First-principles data

r²SCAN+rVV10 predicts that AlInN2(010) [wurtzite (10-10)] deposited on SnNb2O6(100) has a work of separation of 0.956 J/m², a shortest distance across of 2.21 Å and an interface dipole of 0.0851 eV.